DFT results

Crystal & Space group & Functional & Result \\
\hline
monoclinic Y$_4$SiSbSe$_2$ & No. 10 & r²SCAN+rVV10 & elastic constant (C11) 131 GPa; elastic constant (C12) 37.6 GPa; elastic constant (C13) 48.3 GPa; elastic constant (C22) 134 GPa; elastic constant (C23) 50.9 GPa; elastic constant (C33) 122 GPa \\
hexagonal Y$_3$Mg$_3$Au$_2$Al & No. 189 & r2SCAN & elastic constant (C11) 102 GPa; elastic constant (C12) 45.3 GPa; elastic constant (C13) 66.9 GPa; elastic constant (C33) 75.8 GPa; elastic constant (C44) 52.1 GPa \\